{"compound": "WSSe", "space_group": "P-6m2", "method": "GFN1-xTB (tight binding)", "unit cell volume (Z = 4) [Å³]": 214.0, "volume per atom [Å³]": 17.83}